First-principles data

## C3 Mo2 Nb1 (#190)
SevenNet-l3i5 (machine-learned potential) results
cell volume (12 atoms): 129.9 Å³

## Sr2AgGa3 (P-6m2)
MS-PBEl results
cell volume: 160.2 Å³
number of atoms in the cell: 6

## Li2 Se1 (#62)
r²SCAN results
cell volume: 201.0 Å³
number of atoms in the cell: 12

## Al3 Sc2 Zn1 (#194)
r2SCAN+D3(BJ)-ATM+SOC results
cell volume: 208.3 Å³
number of formula units Z: 2

## Cu2 Se3 (#71)
HSE06 results
cell volume (Z = 2): 193.9 Å³
volume per atom: 19.39 Å³

## O7 Te2 W1 (#31)
r2SCAN+D4 results
cell volume (20 atoms): 314.6 Å³

## I3 Pt1 (#150)
r²SCAN results
cell volume: 418.9 Å³
number of atoms in the cell: 12
volume per atom: 34.91 Å³

## Ag1 Cu3 Hg3 Pt1 (#47)
GGA-PBEsol results
cell volume: 126.5 Å³
number of atoms in the cell: 8

## Sc3GeS2 (Immm)
r2SCAN+rVV10 results
cell volume (12 atoms): 223.9 Å³

## Al3Ga2AsSb4 (Cm)
LAK results
cell volume (20 atoms): 585.2 Å³

## Be3 Ca1 Co1 (#63)
GGA-PBE results
cell volume: 266.6 Å³
number of atoms in the cell: 20

## F4 Si1 (#15)
rev-vdW-DF2 results
remark: doubtful: two programs disagree under rev-vdW-DF2
cell volume: 292.0 Å³
number of formula units Z: 4

## Al1 O6 Ta1 Zr1 (#150)
r²SCAN results
cell volume (27 atoms): 292.4 Å³

## CaV2F6 (Fddd)
r²SCAN results
cell volume (72 atoms): 969.8 Å³

## Cd4 Se1 Te3 (#156)
r²SCAN results
cell volume: 269.1 Å³
number of formula units Z: 1
volume per atom: 33.64 Å³

## Pt1 S4 Ti1 (#164)
r2SCAN+D3(BJ)-ATM results
cell volume (Z = 1): 116.5 Å³
volume per atom: 19.42 Å³

## chalcopyrite AgInS2 (#122)
r²SCAN results
cell volume (16 atoms): 393.9 Å³
volume per atom: 24.62 Å³

## Ge1 In2 O7 Si1 (#8)
MACE-MPA-0 (machine-learned potential) results
cell volume (22 atoms): 284.9 Å³
volume per atom: 12.95 Å³

## cubic TiO2 (#225)
MACE-MPA-0+D3(BJ) (machine-learned potential) results
cell volume (Z = 4): 110.5 Å³

## Al1 Ga5 N6 (#157)
GFN1-xTB (tight binding) results
cell volume (12 atoms): 154.2 Å³

## B2 Bi4 O9 (#14)
r2SCAN+rVV10 results
cell volume: 804.0 Å³
number of atoms in the cell: 60

## Al1 Pt2 Y1 (#194)
GGA-PBEsol results
cell volume (8 atoms): 145.9 Å³
volume per atom: 18.23 Å³

## Cl2 Ge1 P2 Zn2 (#5)
PET-OMat-S+D3(BJ) (machine-learned potential) results
cell volume: 309.5 Å³
number of formula units Z: 2
volume per atom: 22.10 Å³

## Hg1 Mo1 O4 (#13)
r²SCAN results
cell volume: 156.2 Å³
number of atoms in the cell: 12